{"formula": "MgPtAu2O4", "sg": "P2/m", "case": "(001) surface, ending in 2 O over MgPt, from the bulk band edges", "xc": "DFT-r2SCAN", "surface ionization energy [eV]": 7.43}
{"formula": "Pt5Ga", "sg": "Cmmm, No. 65", "xc": "DFT-r2SCAN", "nearest neighbours (Pt–Pt) [Å]": 2.71, "nearest neighbours (Pt–Ga) [Å]": 2.72}
{"formula": "PtGeF6", "sg": "C2/m", "xc": "r²SCAN+rVV10", "electrons per atom (filled shells, F 2p)": 5.5, "band centre from the valence band top (filled shells, F 2p) [eV]": -4.99}
{"formula": "α-cadmium(II) chromate", "xc": "DFT-r2SCAN", "electron density of states mass [m_e]": 3.8, "effective density of conduction states at 300 K [per cm³]": 1.8e+20, "distance to the next conduction band [eV]": 0.07, "hole mass [m_e]": 1.6, "hole density of states mass [m_e]": 1.5, "effective density of valence states at 300 K [per cm³]": 4.7e+19}
{"formula": "La2Fe2Al", "sg": "Cmmm, No. 65", "xc": "DFT-r2SCAN", "resistivity times mean free path along worst axis [×10⁻¹⁶ Ω m²]": 55.5}
{"formula": "Hf2TcB2", "sg": "P4/mbm, No. 127", "xc": "DFT-r2SCAN", "formation energy [eV per atom]": -0.86}
{"formula": "Rh3Te2", "sg": "Cmcm, No. 63", "xc": "DFT-r2SCAN", "remark": "without LO-TO splitting", "highest zone-center phonon frequency [cm⁻¹]": 213}
{"formula": "alpha-SnO", "sg": "P4/nmm", "xc": "HSE06 with spin–orbit coupling", "mean electron effective mass [electron masses]": 0.28}
{"formula": "WSi2(101)/LiPd(10-11) stack", "xc": "r²SCAN+rVV10", "work of separation [J/m²]": 2.86, "shortest distance across [Å]": 2.34, "contact potential [eV]": 1.49}
{"formula": "IrAgCu2", "sg": "P4/mmm", "case": "at 5 GPa", "xc": "HISS", "lowest optical phonon at the zone centre (negative if imaginary) [cm⁻¹]": 89.82}
{"formula": "Hg2Cd2ZnSe5", "sg": "I-4m2", "xc": "G0W0 from r²SCAN", "least direct gap by G0W0 from r2SCAN [eV]": 0.72, "excess of the least direct gap over the band gap by G0W0 from r2SCAN [eV]": 0.00}
{"formula": "HfPd9Si2", "sg": "P4/mmm, No. 123", "xc": "PET-MAD-S 1.6 (machine-learned potential)", "shear modulus (Hill average) [GPa]": 67.07, "Young's modulus (Hill average) [GPa]": 178.1, "elastic constant C11 [GPa]": 240.3, "elastic constant C12 [GPa]": 137.3, "elastic constant C13 [GPa]": 139.1, "elastic constant C33 [GPa]": 235.6}